{"formula": "(001) V4SrO9 surface", "sg": "P4/n", "xc": "r²SCAN+U", "adsorption energy of H2O on a metal or metalloid ion [eV]": -0.81, "adsorption energy of NH3 on a metal or metalloid ion [eV]": -0.81, "adsorption energy of H2O on a metal or metalloid ion less that of NH3 [eV]": -0.01}
{"formula": "(10-12) VMg2O3 surface", "sg": "P-3m1", "xc": "r²SCAN+U", "adsorption energy of H2O on a metal or metalloid ion [eV]": -0.70, "adsorption energy of NH3 on a metal or metalloid ion [eV]": -0.79, "adsorption energy of H2O on a metal or metalloid ion less that of NH3 [eV]": 0.08}
{"formula": "Ga3RhO6", "sg": "P21/c", "case": "(100) surface", "xc": "r²SCAN", "adsorption energy of H2O on a metal or metalloid ion [eV]": -1.26, "adsorption energy of NH3 on a metal or metalloid ion [eV]": -1.79, "adsorption energy of H2O on a metal or metalloid ion less that of NH3 [eV]": 0.53}
{"formula": "(110) Mo2ZnCu2O8 surface", "sg": "P21/c", "case": "on: cation", "xc": "r²SCAN", "adsorption energy of H2O on a metal or metalloid ion [eV]": -0.81, "adsorption energy of NH3 on a metal or metalloid ion [eV]": -1.05, "adsorption energy of H2O on a metal or metalloid ion less that of NH3 [eV]": 0.24}